Computed values

r2SCAN gives Nb1 Ni2 Si2 in I4/mmm a cell volume V of 127.6 Å³, a number of atoms in the cell of 10 and a volume per atom of 12.76 Å³.